PbRaF6 [R-3, rhombohedral]
functional: DFT (r2SCAN)
shear modulus: 22.0 GPa
Young's modulus: 55.5 GPa
Poisson ratio: 0.26
density: 7.14 g/cm³
hydrostatic bulk modulus: 38.2 GPa
universal anisotropy index: 1.5

Al8ZnRh2 [C2/m, monoclinic]
functional: DFT (r2SCAN)
volume: 15.3 Å³ per atom

AlTi7 [Fm-3m, cubic]
functional: DFT (r2SCAN)
states at the Fermi level per eV per atom of its element (Ti 3d): 1.15
states at the Fermi level per eV per atom of its element (Al 3p): 0.17

NaLuGeO4 (sodium lutetium germanate) [Pnma, orthorhombic]
functional: DFT (r2SCAN)
energy above hull: 0.0 meV/atom
cohesive energy: 5.62 eV/atom
density: 5.96 g/cm³

NaRbS [P4/nmm, tetragonal], H at an interstitial site
functional: r2SCAN+rVV10 with HSE06 band edges
zero phonon line (hole capture at charge 0): 2.00 eV
relaxation energy (hole capture at charge 0): 1.54 eV
mean phonon energy (hole capture at charge 0): 143 meV
classical barrier to nonradiative capture (hole capture at charge 0): 0.03 eV

GaIn5P4As2 [P3m1, trigonal]
functional: r2SCAN+rVV10
volume: 25.4 Å³ per atom

Al3GaP2Sb2 [P-4m2, tetragonal], -1% uniaxial strain along [001]
functional: hybrid DFT (HSE06)
calculated band gap: 1.44 eV

VTiY2O6 [P2_1/c, monoclinic]
functional: r2SCAN+U
rms displacement along one axis at 298 K (Y): 0.070 Å
rms displacement along one axis at 298 K (Ti): 0.061 Å
rms displacement along one axis at 298 K (V): 0.058 Å
rms displacement along one axis at 298 K (O): 0.077 Å

C5H5FIN [P21/m]
functional: HSE06+BSE
binding energy of the lowest direct exciton: 0.978 eV
energy of the lowest bright exciton: 2.117 eV

VRhSb [F-43m]
functional: DFT (r2SCAN)
sizes of spin moments (with spin-orbit coupling, V): 1.71 μB

MoSrSiO5 (1 0 0) [C2/c, monoclinic], top layer O, then O and SrMoSiO, from the bulk band edges
functional: r2SCAN+U
surface ionization energy: 4.91 eV

Ir2Sr3C (1 3 1) [C2/c, monoclinic], top layer Ir2Sr3C, then Ir2Sr3C
functional: DFT (r2SCAN)
surface energy: 0.79 J/m²

Ni4SmSi [Cmmm, orthorhombic]
functional: DFT (r2SCAN)
unscreened plasma energy of free electrons: 4.33 eV
least unscreened plasma energy over polarisations: 3.75 eV
lowest plasmon: 16.20 eV
plasmonic quality −ε1/ε2 at 633 nm: 0.46
sunlight absorbed by an opaque piece: 34 %
daylight through a 10 nm film: 28 %

TiTe3 (titanium tritelluride) [P2_1/m, monoclinic], +3% uniaxial strain along [100], other dimensions held
functional: optB88-vdW
calculated band gap: 0.00 eV

AuPa(PO4)2 [C2/m]
functional: DFT (r2SCAN)
mean Bader charge (Au): 0.54 e
mean Bader charge (Pa): 3.18 e
mean Bader charge (P): 3.89 e
mean Bader charge (O): -1.44 e

RbFrH2Cl4 [I422, tetragonal]
functional: r2SCAN+rVV10
calculated least direct gap: 5.82 eV
calculated band gap with spin-orbit coupling: 5.67 eV
calculated least direct gap with spin-orbit coupling: 5.69 eV

MnSrBr4 [Cccm, orthorhombic]
functional: r2SCAN+U+rVV10
energy above hull: 71 meV/atom
density: 3.69 g/cm³

ordered CGe0.5Si0.5 [R3m, rhombohedral]
functional: r2SCAN+rVV10
lattice constant a: 2.895 Å
lattice constant c: 39.63 Å
density: 4.320 g/cm³
mean distance to the nearest neighbour: 1.848 Å
shortest distance from Si to its first shell of neighbours: 1.812 Å
longest distance from Si to its first shell of neighbours: 1.850 Å

Zn2SrBaO2Se2 [P3m1, trigonal], at 300 K
functional: DFT (r2SCAN)
lattice thermal conductivity (a): 4.3 W/(m K)
lattice thermal conductivity (b): 4.3 W/(m K)
lattice thermal conductivity (c): 2.2 W/(m K)

Pt6La2Ge [C2/m, monoclinic]
functional: DFT (r2SCAN)
elastic constant (C46): -2.9 GPa

In4IrSr [Pmma, orthorhombic], 193Ir Mössbauer spectrum
functional: DFT (r2SCAN)
isomer shift against Ir metal (Ir): -0.46 mm/s

Sr4SbAsO [I4mm, tetragonal], As on the Sb site, in the growth that favours it most
functional: r2SCAN+rVV10 with HSE06 band edges
formation energy with Fermi level at valence band top (charge 0): 0.05 eV

Ir2RhCoLa6 [R3, rhombohedral], 193Ir Mössbauer spectrum
functional: DFT (r2SCAN)
mean isomer shift against Ir metal: 3.39 mm/s

ordered Mg0.5Cd0.5Te [Pmn2_1, orthorhombic], substitutional In on the Cd site, in the growth that favours it most
functional: r2SCAN+rVV10 with HSE06 band edges
formation energy with Fermi level at valence band top (charge +1): -0.96 eV
formation energy with Fermi level at valence band top (charge -1): 2.82 eV